First-principles data

With GGA-PBEsol, we obtain for rhombohedral Nb2V3Ge in R-3m, rhombohedral a cell volume V (hexagonal axes, Z = 3) of 263.5 Å³.
Calculations on cubic Cs2TiCl6 in Fm-3m, cubic with HSEsol yield a cell volume V of 1075 Å³ and a number of atoms in the cell of 36.
With r2SCAN+U, we obtain for monoclinic CuMgV2O7 in P2/c, monoclinic a cell volume V of 816.4 Å³ and a number of atoms in the cell of 66.
With PET-OMAD-S (machine-learned potential), we obtain for triclinic W2Al2S3O5 in P1, triclinic a cell volume V of 156.4 Å³ and a number of atoms in the cell of 12.
With r²SCAN, we obtain for hexagonal CaIn2 in P6_3/mmc, hexagonal a cell volume V of 162.1 Å³ and a number of atoms in the cell of 6.
With GGA-PBE, we obtain for MgCu2-type GdAl2 a cell volume V of 495.6 Å³ and a number of formula units Z of 8.
Calculations on hexagonal Y3NiLi2Al3 in P-62m, hexagonal with r²SCAN yield a cell volume V of 181.9 Å³ and a number of formula units Z of 1.
Calculations on orthorhombic CuAsSe in Pnma, orthorhombic with GGA-PBEsol yield a cell volume V (Z = 4) of 253.0 Å³.
Calculations on orthorhombic CdZn3SeS2Te in Imm2, orthorhombic with PET-OMat-S (machine-learned potential) yield a cell volume V of 792.1 Å³ and a number of formula units Z of 4.
Calculations on monoclinic SrHfSnS5 in C2/m, monoclinic with r²SCAN yield a cell volume V of 841.0 Å³ and a number of formula units Z of 4.
With PET-OMAD-S (machine-learned potential), we obtain for HfC in P63mc a cell volume V of 115.8 Å³ and a number of formula units Z of 4.
With SevenNet-0 (machine-learned potential), we obtain for trigonal MgBeZn2Te4 in P3m1, trigonal a cell volume V (Z = 1) of 231.8 Å³.
Calculations on NaPd2GaO6 in Cmcm with r²SCAN yield a cell volume V (40 atoms) of 527.6 Å³.
With GGA-PBEsol, we obtain for rhombohedral Cd2Fe3Si in R-3m, rhombohedral a cell volume V (hexagonal axes, 18 atoms) of 247.8 Å³.
Calculations on orthorhombic ZnSiO3 in Ibam, orthorhombic with GGA-PBEsol yield a cell volume V of 281.4 Å³ and a number of formula units Z of 4.
Calculations on Fr2KSbH2F4 in I4/mmm with GGA-PBEsol yield a cell volume V (Z = 2) of 428.0 Å³ and a volume per atom of 21.40 Å³.
Calculations on monoclinic Ba2ZnAsSb in P2_1/m, monoclinic with GGA-PBEsol yield a cell volume V (10 atoms) of 336.5 Å³.
Calculations on AgAuS in Cmcm with PBEsol+D3 yield a cell volume V (Z = 4) of 219.7 Å³.
With r²SCAN, we obtain for trigonal BaAlGeH in P3m1, trigonal a cell volume V (4 atoms) of 86.08 Å³.
With rMS-RPBEl, we obtain for rhombohedral In3Al2N2Sb3 in R3m, rhombohedral a cell volume V (hexagonal axes, 30 atoms) of 743.5 Å³ and a volume per atom of 24.78 Å³.
Calculations on orthorhombic Ag3PSe4 in Pmn2_1, orthorhombic with r²SCAN yield a cell volume V (Z = 2) of 390.1 Å³.
Calculations on hexagonal Nb4TaCN4 in P-6m2, hexagonal with PET-OMat-S (machine-learned potential) yield a cell volume V of 112.0 Å³ and a number of formula units Z of 1.
Calculations on tetragonal ZrGeTe in P4/nmm, tetragonal with r2SCAN+rVV10 yield a cell volume V of 137.0 Å³ and a number of formula units Z of 2.
Calculations on rhombohedral TlYTe2 in R-3m, rhombohedral with HSE yield a cell volume V (hexagonal axes) of 419.2 Å³ and a number of atoms in the cell of 12.